r2SCAN+U+rVV10 run on MnZrF₆·5H₂O (C2) finished: formation energy = -1.99 eV atom⁻¹
r2SCAN meta-GGA run on Ca1 Cs2 Se4 Th1 (P2/m) finished: formation energy = -1.96 eV atom⁻¹